Calculations on HfZrIr2Co2In2 in P-4m2 with hybrid DFT (HSE06) yield a formation energy from the elements of -0.7 eV atom⁻¹.